DFT results

Calculations on Sc2In3 [P4/m] with DFT-r2SCAN yield a net magnetic moment μ of 0.07 μ_B/atom.
Calculations on FeGe2 [P4/mmm] (magnetic ordering: ferromagnetic) with WC yield a net magnetic moment μ of 0.05 μ_B/atom.